With r2SCAN+rVV10, we obtain for AgSb2F12 (space group P-1) an isochoric heat capacity (50 K) of 80 J/(mol K), an isochoric heat capacity (100 K) of 164 J/(mol K), an isochoric heat capacity (200 K) of 258 J/(mol K), an isochoric heat capacity (298 K) of 304 J/(mol K), an isochoric heat capacity (600 K) of 352 J/(mol K) and an isochoric heat capacity (1000 K) of 366 J/(mol K).

With PBEsol+DMFT, we obtain for RhPt3 (space group Pm-3m) an electronic heat capacity coefficient γ of 20.904 mJ/(mol K²).

With PBEsol+DMFT, we obtain for Hf2Mn3Ir (space group R-3m) (-3% biaxial strain in the (11-20) plane) (remark: not the ground state) an electronic heat capacity coefficient γ of 88.38 mJ/(mol K²).

With r2SCAN+rVV10, we obtain for amorphous Hf48Y35Al11Ti6 oxide (remark: a learned potential made the glass) a vibrational entropy at 300 K of 2.39 k_B per atom and a zero-point energy of 67.3 meV/atom.